Compound  Space group  Functional  Result
tetragonal MoNi6Zn  P4/mmm  PET-OMat-S (machine-learned potential)  cell volume (Z = 1) 92.53 Å³; volume per atom 11.57 Å³
rhombohedral SrTiF6 (strontium fluorotitanate)  R-3m  r2SCAN  cell volume (hexagonal axes) 309.8 Å³; number of formula units Z 3